{"compound": "Mg0.246Ca0.754S", "space_group": "Fm-3m", "system": "random-alloy phase", "method": "hybrid DFT (HSE06)", "calculated band gap [eV]": 3.57}
{"compound": "tetragonal Ga2MnS4", "space_group": "I-4", "system": "temperature: 300", "method": "Boltzmann equation in the hybrid HSE06", "remark": "without scattering by spins", "mean lattice thermal conductivity at 300 K by the Boltzmann equation in HSE06 [W/(m K)]": 11.80, "lattice thermal conductivity in its worst direction at 300 K by the Boltzmann equation in HSE06 [W/(m K)]": 10.30, "ratio of the best direction's lattice thermal conductivity to the worst's at 300 K by the Boltzmann equation in HSE06": 1.44}
{"compound": "tetragonal Cu4RhMg5", "space_group": "P4/mmm", "method": "DFT (r2SCAN)", "bulk modulus [GPa]": 84}
{"compound": "hexagonal VSe", "space_group": "P6_3/mmc", "method": "hybrid DFT (HSE06)", "remark": "not the ground state; without LO-TO splitting", "highest zone-center phonon frequency [cm-1]": 263}
{"compound": "bct Fe3B", "method": "DFT (r2SCAN)", "highest phonon frequency [cm-1]": 552, "mean phonon frequency [cm-1]": 286, "Debye temperature of the mean phonon frequency [K]": 548, "widest phonon gap [cm-1]": 75, "zero point energy [meV/atom]": 53.2, "isochoric specific heat at 298 K [J/(g K)]": 0.470}
{"compound": "TlAgPdF6", "space_group": "P42nm", "method": "DFT (r2SCAN)", "mean Bader charge (Tl) [e]": 0.99, "mean Bader charge (Ag) [e]": 0.90, "mean Bader charge (Pd) [e]": 1.83, "mean Bader charge (F) [e]": -0.62}
{"compound": "tetragonal Eu3S2F4", "space_group": "I4/mmm", "method": "DFT (r2SCAN)", "electrons per atom (filled shells, Eu 5d)": 1.2, "band centre from the Fermi level (filled shells, Eu 5d) [eV]": -4.53, "electrons per atom (filled shells, Eu 4f)": 6.5, "electrons per atom (filled shells, S 3p)": 4.6, "band centre from the Fermi level (filled shells, S 3p) [eV]": -1.73}
{"compound": "monoclinic RuFeO4", "space_group": "P2_1/c", "system": "calculated at 600 K", "method": "r²SCAN+U", "frequency below which heat is carried (50%) [cm-1]": 88, "frequency below which heat is carried (90%) [cm-1]": 216}
{"compound": "cubic ordered Sc0.75Al0.25N", "space_group": "Pm-3m", "system": "+4.5% (001) biaxial strain, out-of-plane dimension fixed", "method": "DFT (PBEsol)", "energy relative to the unstrained cell [meV/atom]": 60.00, "mean in-plane stress, positive in tension [GPa]": 18.14}
{"compound": "cubic Ir7Ti", "space_group": "Fm-3m", "system": "(001)-plane biaxial strain: -1%", "method": "GFN1-xTB (tight binding)", "lowest optical phonon at the zone centre (negative if imaginary) [cm⁻¹]": 84.02}
{"compound": "tetragonal InRh4Ti5", "space_group": "P4/mmm", "method": "DFT (r2SCAN)", "electrons per atom (filled shells, In 5p)": 2.5, "band centre from the Fermi level (filled shells, In 5p) [eV]": -3.22}
{"compound": "tausonite (TiSrO3)", "lab value": "shear modulus 116.78 GPa (perovskite, 298 K, Hill average of single-crystal elastic constants, ultrasonic pulse), Young's modulus 267 GPa, C11 316 GPa (cubic perovskite), C12 102 GPa (single crystal), C44 123 GPa (cubic, single crystal), Poisson's ratio 0.24", "method": "DFT (PBEsol)", "shear modulus (Hill average) [GPa]": 117.7, "Young's modulus (Hill average) [GPa]": 291.7, "elastic constant C11 [GPa]": 350.6, "elastic constant C12 [GPa]": 103.8, "elastic constant C44 [GPa]": 114.1, "Poisson's ratio (Hill average)": 0.239}
{"compound": "RbCu2VS4", "space_group": "Ama2", "method": "DFT (r2SCAN)", "distance to the next valence band [eV]": 0.01}
{"compound": "cubic double perovskite Sr2MnWO6", "space_group": "Fm-3m", "method": "hybrid DFT (HSE06)", "calculated least direct gap [eV]": 2.76, "calculated band gap with spin-orbit coupling [eV]": 2.73}
{"compound": "hexagonal AuAgMg6", "space_group": "P-6m2", "method": "DFT (r2SCAN)", "wavelength (dip in reflectance) [nm]": 510, "reflectance (dip in reflectance) [%]": 70}
{"compound": "CaRh2Sn4", "space_group": "Pnma", "method": "DFT (r2SCAN)", "plasma frequency [eV]": 3.61, "rms Fermi velocity [×10⁵ m/s]": 6.07, "resistivity times mean free path [×10⁻¹⁶ Ω m²]": 24.2, "lowest plasma frequency [eV]": 2.14, "highest plasma frequency [eV]": 5.43, "resistivity times mean free path along best axis [×10⁻¹⁶ Ω m²]": 11.2}